r2SCAN with spin–orbit coupling predicts that MgCo2In5 intermetallic [P42/m] has an orbital moments (spins along c, Co) of 0.032 μB and an orbital moments (spins along a, Co) of 0.042 μB.
r2SCAN with spin–orbit coupling gives Mn3Pd4Cu [Fmmm] an orbital moments (spins along c, Cu) of 0.007 μB and an orbital moments (spins along a, Cu) of 0.007 μB.
r2SCAN with spin–orbit coupling predicts that Sc3Zr3MnAs2 [P-62m] has an orbital moments (spins along b, Zr) of -0.003 μB.
r2SCAN with spin–orbit coupling predicts that Ti3WCo2 intermetallic [P4/mmm] has an orbital moments (spins along c, W) of -0.003 μB, an orbital moments (spins along c, Co) of 0.047 μB and an orbital moments (spins along a, Co) of 0.048 μB.
r2SCAN with spin–orbit coupling predicts that MnNi2Cu intermetallic [P4/mmm] has an orbital moments (spins along c, Ni) of 0.029 μB, an orbital moments (spins along c, Cu) of 0.004 μB, an orbital moments (spins along a, Ni) of 0.028 μB and an orbital moments (spins along a, Cu) of 0.006 μB.
r2SCAN with spin–orbit coupling gives VMnGa5 intermetallic [Cmmm] an orbital moments (spins along a, V) of -0.003 μB and an orbital moments (spins along b, V) of 0.000 μB.
r2SCAN with spin–orbit coupling predicts that InCrTaO6 (indium chromium tantalum oxide) [P42nm] has an orbital moments (spins along c, Ta) of -0.003 μB, an orbital moments (spins along a, Cr) of -0.039 μB and an orbital moments (spins along a, Ta) of -0.004 μB.
r2SCAN with spin–orbit coupling predicts that Ba2NiPd [R3m] has an orbital moments (spins along [110], Pd) of 0.004 μB.
r2SCAN with spin–orbit coupling gives CrN (chromium nitride) [I4/m] an orbital moments (spins along c, Cr) of -0.018 μB.
r2SCAN with spin–orbit coupling gives TaNi2Se6 (tantalum nickel selenide) [C2/m] an orbital moments (spins along b, Ta) of -0.026 μB.
r2SCAN with spin–orbit coupling predicts that CoNi4Ru intermetallic [C2/m] has an orbital moments (spins along b, Co) of 0.074 μB.
r2SCAN with spin–orbit coupling gives SrCoNi2 intermetallic [R-3m] an orbital moments (spins along c, Ni) of 0.035 μB, an orbital moments (spins along a, Co) of 0.076 μB and an orbital moments (spins along a, Ni) of 0.041 μB.
r2SCAN with spin–orbit coupling predicts that La3Co4Al4 intermetallic [I-43m] has an orbital moments (spins along [101], Co) of 0.065 μB and an orbital moments (spins along [1 0 −1], Co) of 0.064 μB.
r2SCAN with spin–orbit coupling gives MnO2 (manganese oxide) [R-3m] an orbital moments (spins along c, O) of 0.002 μB and an orbital moments (spins along a, O) of 0.002 μB.
r2SCAN with spin–orbit coupling predicts that Fe6NiRh intermetallic [Cmmm] has an orbital moments (spins along a, Ni) of 0.067 μB and an orbital moments (spins along c, Ni) of 0.060 μB.
r2SCAN with spin–orbit coupling gives Ni3Pt2Au intermetallic [P4/mmm] an orbital moments (spins along c, Au) of 0.009 μB and an orbital moments (spins along a, Au) of 0.022 μB.
r2SCAN with spin–orbit coupling gives Hf4VSn3 intermetallic [I4/mcm] an orbital moments (spins along a, V) of -0.077 μB.
r2SCAN with spin–orbit coupling predicts that LaV4Fe8 intermetallic [I4/mmm] has an orbital moments (spins along c, V) of -0.032 μB and an orbital moments (spins along a, V) of -0.029 μB.
r2SCAN with spin–orbit coupling gives CuAlCr4Se8 (copper aluminum chromium selenide) [F-43m] an orbital moments (spins along a, Cu) of 0.006 μB and an orbital moments (spins along a, Cr) of -0.003 μB.
r2SCAN with spin–orbit coupling predicts that YScFe4 intermetallic [F-43m] has an orbital moments (spins along a, Y) of -0.005 μB, an orbital moments (spins along a, Sc) of -0.003 μB and an orbital moments (spins along a, Fe) of 0.037 μB.
r2SCAN with spin–orbit coupling gives La2FeIr3P4 (lanthanum iron iridium phosphide) [P-4m2] an orbital moments (spins along a, Fe) of 0.110 μB.
r2SCAN with spin–orbit coupling gives MoCrP (molybdenum chromium phosphide) [Pnma] an orbital moments (spins along b, Mo) of -0.001 μB and an orbital moments (spins along a, Mo) of -0.005 μB.
r2SCAN with spin–orbit coupling gives LaFeRu intermetallic [Imma] an orbital moments (spins along a, La) of -0.002 μB and an orbital moments (spins along a, Fe) of 0.049 μB.
r2SCAN with spin–orbit coupling predicts that Co2Pd intermetallic [Fd-3m] has an orbital moments (spins along a, Co) of 0.064 μB and an orbital moments (spins along a, Pd) of 0.025 μB.
r2SCAN with spin–orbit coupling gives CuCrS2 (copper chromium sulfide) [R3m] an orbital moments (spins along c, Cu) of -0.001 μB and an orbital moments (spins along a, Cu) of 0.002 μB.
r2SCAN with spin–orbit coupling gives LaSc2Ni9 intermetallic [R-3m] an orbital moments (spins along c, Sc) of -0.002 μB and an orbital moments (spins along a, Sc) of -0.002 μB.
r2SCAN with spin–orbit coupling predicts that TaFeB2 [Pnma] has an orbital moments (spins along b, Ta) of -0.005 μB, an orbital moments (spins along b, Fe) of 0.081 μB and an orbital moments (spins along a, Fe) of 0.067 μB.
r2SCAN with spin–orbit coupling predicts that MnReF6 (manganese rhenium fluoride) [R-3] has an orbital moments (spins along c, Mn) of 0.006 μB, an orbital moments (spins along c, F) of 0.007 μB, an orbital moments (spins along a, Mn) of 0.005 μB, an orbital moments (spins along a, Re) of -0.221 μB and an orbital moments (spins along a, F) of 0.007 μB.